DFT results

Ga₂Ir₂Si (Pbcn) was studied in r²SCAN, where its net moment m per formula unit equals 0.00 μB.
Within HSE, Cs₂H₆MnNa (P3̄m1) (remark: another spin order may be lower) is found to have a net moment m per formula unit of 2.0 μB.
Within r²SCAN, Cr₇LaO₁₂ (C2/m) (remark: another spin order may be lower) is found to have a net moment m per formula unit of 21.0 μB.
GdInO₃ (gadolinium indate) (R3̄c) was studied in TASK (remark: another spin order may be lower), where its net moment m per formula unit equals 7.0 μB.
MnSi₂W₄ (C2/m) was studied in r²SCAN, where its net moment m per formula unit equals 0.00 μB.
C₂IrV₂ (Cmcm) was studied in GGA-PBE, where its net moment m per formula unit equals 0.00 μB.
Within r²SCAN, Zn₂P₂S₆ (zinc phosphorus trisulfide) (C2/m) is found to have a net moment m per formula unit of 0.00 μB.
BiFe₂InO₆ (R3) was studied in RPBE, where its net moment m per formula unit equals 0.00 μB.
BaGdKO₆W (F4̄3m) was studied in r²SCAN (remark: the magnetic order is undecided), where its net moment m per formula unit equals 7.0 μB.
Within AM05, Co₂MnSn (P4/mmm) is found to have a net moment m per formula unit of 5.00 μB.
Within r2SCAN+rVV10, Pb4Bi2S7 (Cmcm) is found to have a net moment m per formula unit of 0.00 μB.
Within mTASK, Br₆KRbRe (F4̄3m) (remark: not the ground state) is found to have a net moment m per formula unit of 3.00 μB.
Within r²SCAN, Ge₂Ni₃Pr (P6/mmm) (remark: 4f moments left out) is found to have a net moment m per formula unit of 1.21 μB.
CaMg2 (P63/mmc) was studied in r²SCAN, where its net moment m per formula unit equals 0.00 μB.
Within r²SCAN, Al₂Fe₂Si₃ (P1̄) is found to have a net moment m per formula unit of 0.00 μB.
Cu4PS (R-3m) was studied in r²SCAN, where its net moment m per formula unit equals 0.00 μB.
Co₂Fe₃Ni₇ (Pmm2) was studied in GGA-PBEsol (remark: another spin order may be lower), where its net moment m per formula unit equals 15.77 μB.
Within r2SCAN+U, Lu₂Mo₄O₁₅ (P1̄) is found to have a net moment m per formula unit of 0.00 μB.
Within PBE+D3, andradite garnet Ca₃Fe₂O₁₂Si₃ (remark: in its own antiferromagnetic order) is found to have a net moment m per formula unit of 0.00 μB.
Within r2SCAN+rVV10, InNi₆Te (P6̄m2) (remark: the magnetic order is undecided) is found to have a net moment m per formula unit of 0.21 μB.
Within r2SCAN+D3, I₇SeTa₃ (P3m1) is found to have a net moment m per formula unit of 0.00 μB.
Within r2SCAN+rVV10, ZnTe (zinc telluride) (F4̄3m) is found to have a net moment m per formula unit of 0.00 μB.
Within r²SCAN, γ-titanium aluminide (remark: in its own antiferromagnetic order) is found to have a net moment m per formula unit of 0.00 μB.
Within r²SCAN, Ca₃GeMg₆Si₃Sn (P4mm) is found to have a net moment m per formula unit of 0.00 μB.
CrMg₂O₆Re (R3) was studied in r2SCAN+rVV10, where its net moment m per formula unit equals 0.00 μB.
BrCuSe₂ (P2₁/c) was studied in r2SCAN+rVV10, where its net moment m per formula unit equals 0.00 μB.
CeSi₂Ti₂ (I4/mmm) was studied in GGA-PBE, where its net moment m per formula unit equals 0.00 μB.
B₂Co₃V₂ (Cmmm) was studied in r²SCAN, where its net moment m per formula unit equals 4.64 μB.
Within HISS, Ga₂InMn₂ (Cmmm) (remark: not the ground state; doubtful: it relaxed to a cell whose proportions differ from the given one's by over 8%) is found to have a net moment m per formula unit of 8.52 μB.
CdCuGe₂O₆ (C2/c) was studied in r2SCAN+U, where its net moment m per formula unit equals 1.0 μB.
Within r2SCAN+rVV10, MnSb2Se5 (P21/m) is found to have a net moment m per formula unit of 0.00 μB.
GdAl2 (Fd-3m) was studied in HSEsol, where its net moment m per formula unit equals 7.39 μB.